| Formula | Method | Surface IP [eV] |
|---|---|---|
| defect chalcopyrite cadmium indium selenide(100) surface | r²SCAN+rVV10 | 6.13 |